When O6PbSrTe (space group P312) is calculated with PBE0, the unit cell volume (9 atoms) is 136.8 Å³.
When Al6CuLa2Si (space group P4mm) is calculated with PET-OMat-S (machine-learned potential), the unit cell volume is 199.9 Å³, the number of atoms in the cell is 10 and the volume per atom is 19.99 Å³.
We ran PBE+D3(BJ) on 1T-SSeSn and found that its unit cell volume (Z = 1) is 72.15 Å³.
We ran r2SCAN on Ir5La7 (space group C2/m) and found that its unit cell volume (Z = 2) is 671.3 Å³.
When MnZn5 (space group P4/mmm) is calculated with r2SCAN, the unit cell volume (6 atoms) is 84.18 Å³ and the volume per atom is 14.03 Å³.
When GeSe2Sn (space group R-3m) is calculated with PBEsol, the unit cell volume (hexagonal axes) is 285.5 Å³, the number of formula units Z is 3 and the volume per atom is 23.79 Å³.
When MoN4Sr3 (space group Pbca) is calculated with HSE06, the unit cell volume (Z = 8) is 1178 Å³.
We ran PET-MAD-S 1.6 (machine-learned potential) on Pb7Se5Te2 (space group R-3m) and found that its unit cell volume (hexagonal axes, 42 atoms) is 1308 Å³.
When Al2GaInP2Sb2 (space group Pm) is calculated with HISS+SOC, the unit cell volume (8 atoms) is 203.4 Å³ and the volume per atom is 25.43 Å³.
We ran vdW-DF3-opt2 on TiNi2As2 (space group P-3m1) and found that its unit cell volume (Z = 1) is 75.26 Å³ and its volume per atom is 15.05 Å³.
We ran PBEsol on GeLi4O10SiTi2 (space group P-4m2) and found that its unit cell volume (18 atoms) is 187.3 Å³ and its volume per atom is 10.41 Å³.
When Ag3Ti (space group P4/nmm) is calculated with PBEsol, the unit cell volume (Z = 2) is 132.8 Å³ and the volume per atom is 16.60 Å³.
When Hf2Se3TaTe3 (space group Cm) is calculated with rVV10, the unit cell volume is 499.6 Å³, the number of atoms in the cell is 18 and the volume per atom is 27.76 Å³.
When LaSe6Ti2Y (space group Fm-3m) is calculated with SevenNet-0 (machine-learned potential), the unit cell volume (Z = 4) is 961.2 Å³.
When Al4GaSb5 (space group Imm2) is calculated with PBEsol, the unit cell volume is 583.9 Å³ and the number of formula units Z is 2.
We ran SevenNet-0 (machine-learned potential) on Li2NbSe2 (space group P-4m2) and found that its unit cell volume (Z = 1) is 107.9 Å³ and its volume per atom is 21.58 Å³.
When Bi2PbPo2Te2 (space group R-3m) is calculated with optB86b-vdW, the unit cell volume (hexagonal axes) is 742.4 Å³ and the number of formula units Z is 3.
We ran r2SCAN on ZrOF2·6H2O (space group P2/m) and found that its unit cell volume (Z = 1) is 210.5 Å³.
When N6NbTa2V3 (space group P-6) is calculated with PET-MAD-S 1.6 (machine-learned potential), the unit cell volume (12 atoms) is 126.2 Å³.
We ran r2SCAN+U on Ca2BiCrO6 (space group Cmc21) and found that its unit cell volume is 581.2 Å³ and its number of formula units Z is 4.
When Ba2Rh12Sb7 (space group P-6) is calculated with r2SCAN, the unit cell volume is 399.4 Å³, the number of atoms in the cell is 21 and the volume per atom is 19.02 Å³.
We ran r2SCAN on RbAg2AuSe2 (space group C2/m) and found that its unit cell volume (Z = 2) is 368.5 Å³.
We ran MACE-MPA-0 (machine-learned potential) on Cu2MgSe2SiTe2 (space group Fmm2) and found that its unit cell volume (32 atoms) is 813.0 Å³ and its volume per atom is 25.41 Å³.
When FeGaTa4 (space group P3m1) is calculated with r2SCAN, the unit cell volume is 97.98 Å³, the number of formula units Z is 1 and the volume per atom is 16.33 Å³.
We ran PET-OMat-S (machine-learned potential) on PuCo2 (space group Fd-3m) and found that its unit cell volume is 326.4 Å³ and its number of formula units Z is 8.
We ran PET-OMat-S (machine-learned potential) on AlGaMn4N2 (space group P-6m2) and found that its unit cell volume is 87.73 Å³ and its number of formula units Z is 1.
We ran PBE on C3CrHfW (space group P3m1) and found that its unit cell volume (6 atoms) is 63.43 Å³ and its volume per atom is 10.57 Å³.
We ran PET-OMat-S (machine-learned potential) on CoMgRuTa (space group F-43m) and found that its unit cell volume is 232.6 Å³ and its number of atoms in the cell is 16.
We ran r2SCAN on CMo3Ta3 (space group P4/mmm) and found that its unit cell volume (7 atoms) is 106.7 Å³.
When stannite-type Cu2FeSe4Sn is calculated with PBEsol, the unit cell volume (Z = 2) is 356.6 Å³.
We ran r2SCAN+rVV10 on PdSe3Si (space group P4/mnc) and found that its unit cell volume (Z = 8) is 962.0 Å³ and its volume per atom is 24.05 Å³.
We ran r2SCAN on B2Sc6SnTl (space group Fm-3m) and found that its unit cell volume is 811.9 Å³ and its number of formula units Z is 4.